r2SCAN+rVV10 predicts that trigonal CdTcCl6 (P-31m) has an energy above hull of 43 meV/atom, a cohesive energy of 3.12 eV/atom and a density of 3.34 g/cm³.
DFT (r2SCAN) predicts that monoclinic sodium metagermanate (Na2GeO3) (Cc) has a density of 3.46 g/cm³, an energy above competing phases of 52 meV/atom and a cohesive energy of 4.30 eV/atom. In the lab, Na2GeO3 (orthorhombic, Cmc21) shows a density of 3.31 g/cm³.
DFT (r2SCAN) predicts that monoclinic Sc6GaAs2Se3 (C2/m) has an absorption of a small sphere in water (400 to 700 nm) of 17 μm²/μm³ and an absorption of a small sphere in water (700 to 1350 nm) of 9.1 μm²/μm³.
DFT (r2SCAN) predicts that orthorhombic La5IrGe2 (Pnma) has a net spin moment (with spin-orbit coupling) of 0.22 μB per formula unit.
r2SCAN+rVV10 gives a neutral As vacancy in chalcopyrite ZnSnAs2 (I-42d) (As-rich) a unrelaxed formation energy of 2.79 eV and a change of net moment of 0.8 μB.
r2SCAN + SOC predicts that monoclinic Ba2CuAsO (P2_1/m) has a valence spin splitting of 0.00 meV, a valence spin splitting coefficient α of 0.00 eV Å, a conduction spin splitting of 0.00 meV and a conduction spin splitting coefficient α of 0.00 eV Å.
DFT (r2SCAN) gives hexagonal lanthanum trialuminide (LaAl3) (P6_3/mmc) an interband ε2 (0.5 eV) of 125, an interband ε2 (0.75 eV) of 73, an interband ε2 (1 eV) of 56, an interband ε2 (1.25 eV) of 53, an interband ε2 (1.5 eV) of 40 and an interband ε2 (2 eV) of 25.
r2SCAN+rVV10 shifted to the HSE06 gap gives triclinic C15H10N4 (P-1) an onset of direct absorption at 10 per μm of 1.66 eV.
DFT (r2SCAN) predicts that Ba5SrAu5 (C2/m) has a states at the Fermi level of 0.62 per eV per atom.
DFT (r2SCAN) gives monoclinic Cd2Ge2AsP3 (C2) a formation energy of -0.16 eV/atom.
r2SCAN+rVV10 gives HfSiOxNy glass (Hf:Si = 62:38, O:N = 73:27) (remark: a learned potential made the glass) a density of 7.132 g/cm³, a Young's modulus of 136.950 GPa, a mean coordination of the cations of 5.265, a mean bond length of 1.989 Å and a formation energy of -2.849 eV/atom.
DFT (r2SCAN) gives hexagonal DyCd2 (P6/mmm) a superconducting gap without 4f moments of 0.25 meV, a gap spread without 4f moments of 76 %, a London penetration depth without 4f moments of 47 nm, a coherence length without 4f moments of 320 nm, a Sommerfeld coefficient with phonon enhancement of 7.7 mJ/(K² mol of formula units) and a states of both spins at Fermi level of 0.66 per eV per atom.
DFT (r2SCAN) predicts that monoclinic Sr2AcBiO6 (P2_1/c) has a mean electron effective mass of 0.66 m_e.
r2SCAN+D4 predicts that PrH2 (Fm-3m) has a lattice constant a of 5.537 Å. Experimentally, PrH2 (Fm-3m) has a = 5.518 Å (β (fluorite), 300 K).
r2SCAN + SOC gives tetragonal TiFe3Ni12 (P4/mmm) an orbital moments (spins along c, Ti) of -0.004 μB and an orbital moments (spins along a, Ti) of -0.005 μB.
hybrid DFT (HSE06) predicts that a (0001)-oriented hexagonal barium monoaluminate surface (P6_3) (outermost layer Ba3O3, subsurface BaO, from the bulk band edges) has a surface electron affinity of -0.10 eV.
DFT (r2SCAN) predicts that triclinic Ac2AgOsO8 (P-1) has an interband ε2 (0.5 eV) of 0.32, an interband ε2 (0.75 eV) of 0.73, an interband ε2 (1 eV) of 0.86, an interband ε2 (1.25 eV) of 1.7, an interband ε2 (1.5 eV) of 2.8 and an interband ε2 (2 eV) of 7.4.
hybrid DFT (HSE06) predicts that tetragonal Ag2CuSbTe4 (I-42m) (+1% uniaxial strain along [100]) has an energy relative to the unstrained cell of 0.253 meV/atom and a uniaxial stress, positive in tension of 0.265 GPa.
r2SCAN shifted to the HSE06 gap + SOC predicts that orthorhombic TlIn2GaSe4 (I222) has a theoretical onset above band gap of 1.24 eV, an onset of direct absorption at 10 per μm of 2.35 eV, a direct absorption at 589 nm of 5.9 per μm and an efficiency of an ideal solar cell 0.5 μm thick by direct absorption of 6.6 %.
r2SCAN with HSE06 band edges predicts that the F_Te defect in monoclinic Cu2Ga2TeS3 (C2) (in the growth that favours it most) has a formation energy with Fermi level at valence band top (charge +1) of 0.51 eV, a formation energy with Fermi level at valence band top (charge 0) of 1.86 eV and a formation energy with Fermi level at valence band top (charge -1) of 2.96 eV.
DFT (r2SCAN) predicts that cubic Ca4Au4BiSb3 (P-43m) (remark: without LO-TO splitting) has a highest zone-center phonon frequency of 204 cm-1.
r2SCAN+rVV10 gives Hf0.65Al0.3Sr0.05O1.8 glass (remark: a learned potential made the glass) a density of 7.676 g/cm³, a Young's modulus of 144.208 GPa, a mean coordination of the cations of 5.953, a mean bond length of 2.077 Å and a formation energy of -3.565 eV/atom.
r2SCAN with HSE06 band edges predicts that the Mg_Tb defect in monoclinic Tb3ONSe2 (C2/m) (site 4i at 0.19 0 0.68, in the growth that favours it most) (remark: further charges may be stable) has a formation energy with Fermi level at valence band top (charge 0) of 2.08 eV and a formation energy with Fermi level at valence band top (charge -1) of 2.65 eV.
r2SCAN + SOC predicts that hole carriers in rhombohedral GeSbTe3 (R-3) (remark: The undoped crystal's own electrons and holes change the coefficient by 10 μV/K or more up to 10¹⁸ per cm³ at 300 K, up to 10¹⁹ at 600 K and up to 10²⁰ at 900 K, and the second set's often at heavier doping and lower temperature too. Those values, of which some even have their sign reversed, hang on the gap, and on giving electrons and holes the same relaxation time. r2SCAN usually makes a gap too narrow. HSE06 gives these bands a gap of 0.34 eV) has a Seebeck coefficient at 300 K (doping 1e+18 per cm³) of 489 μV/K, a Seebeck coefficient at 300 K (doping 1e+19 per cm³) of 312 μV/K, a Seebeck coefficient at 300 K (doping 1e+20 per cm³) of 137 μV/K and a Seebeck coefficient at 300 K (doping 1e+21 per cm³) of 29 μV/K.